Calculated properties

BEEF-vdW predicts that AgIn<sub>3</sub>As<sub>2</sub>S<sub>2</sub> [P-4m2] has a cell volume V (8 atoms) of 224.6 Å³.

r2SCAN+rVV10 gives rhombohedral Sb<sub>2</sub>Se<sub>3</sub> [R-3m] a conventional cell volume (hexagonal axes) of 407.7 Å³ and a number of atoms in the cell of 15.

r2SCAN predicts that CaMgPd<sub>2</sub>Al<sub>2</sub> [P-3m1] has a unit-cell volume of 116.6 Å³ and a number of atoms in the cell of 6.

MACE-MPA-0 (machine-learned potential) gives Sr<sub>2</sub>Hf<sub>2</sub>ZrO<sub>8</sub> [C2/m] a unit cell volume (Z = 2) of 406.5 Å³.

r2SCAN+rVV10 predicts that BiBr<sub>3</sub> [Pnma] has a cell volume V (Z = 4) of 503.5 Å³.

LDA predicts that L12 Pt<sub>3</sub>Mn [Pm-3m] has a unit cell volume (Z = 1) of 56.61 Å³.

r2SCAN predicts that Nb<sub>6</sub>AlSn [Pm-3] has a unit cell volume of 144.0 Å³, a number of atoms in the cell of 8 and a volume per atom of 17.99 Å³.

LDA predicts that Ti<sub>5</sub>CuNi<sub>2</sub> [I4/mmm] has a unit cell volume of 215.0 Å³ and a number of atoms in the cell of 16.

revTPSS gives HfSi<sub>5</sub>N<sub>8</sub> [R-3m] a unit-cell volume (hexagonal axes, Z = 3) of 386.9 Å³ and a volume per atom of 9.212 Å³.

r2SCAN+rVV10 gives RbMn<sub>3</sub>CrO<sub>8</sub> [R3m] a cell volume V (hexagonal axes) of 572.5 Å³ and a number of atoms in the cell of 39.

optB88-vdW predicts that IrSi2 [Fm-3m] has a unit-cell volume (Z = 4) of 191.8 Å³ and a volume per atom of 15.98 Å³.

LDA predicts that Sr<sub>2</sub>RuH<sub>6</sub> [Fm-3m] has a unit cell volume (Z = 4) of 412.3 Å³ and a volume per atom of 11.45 Å³.

r2SCAN gives Ce3Si5 [P-62m] a cell volume V of 176.8 Å³ and a number of atoms in the cell of 8.

PET-OMat-S (machine-learned potential) gives Li<sub>6</sub>NAs [P-6m2] a cell volume (Z = 1) of 100.4 Å³.

PBEsol gives Zn2TiGeO6 [R3] a unit cell volume (hexagonal axes) of 295.3 Å³, a number of atoms in the cell of 30 and a volume per atom of 9.842 Å³.

HSE06 gives YCuS2 [P-421m] a unit cell volume of 164.9 Å³ and a number of formula units Z of 2.

r2SCAN predicts that MoCoPt2 [C2/m] has a cell volume of 2030 Å³ and a number of formula units Z of 36.

r2SCAN+rVV10 gives Rb<sub>3</sub>Sc<sub>3</sub>CrTe<sub>8</sub> [R-3m] a unit-cell volume (hexagonal axes, Z = 3) of 1544 Å³.

PBEsol gives InGa4AsSb4 [Cm] a volume of the unit cell of 567.5 Å³ and a number of formula units Z of 2.

r2SCAN+rVV10 gives PaBr4 [I41/amd] a cell volume of 624.2 Å³ and a number of formula units Z of 4.

r2SCAN gives Sc<sub>2</sub>Pt<sub>9</sub>Ge [P4/mmm] a unit-cell volume (12 atoms) of 186.8 Å³ and a volume per atom of 15.57 Å³.

PET-OMat-S+D3(BJ) (machine-learned potential) predicts that ordered Hf<sub>0.5</sub>Ti<sub>0.5</sub>S<sub>2</sub> [P-3m1] has a unit cell volume of 119.7 Å³ and a number of atoms in the cell of 6.

SevenNet-0 (machine-learned potential) gives Hf<sub>6</sub>N<sub>2</sub>O [P-31m] a unit cell volume of 138.0 Å³, a number of atoms in the cell of 9 and a volume per atom of 15.34 Å³.

r2SCAN predicts that MgAuAl [F-43m] has a unit cell volume (12 atoms) of 237.2 Å³.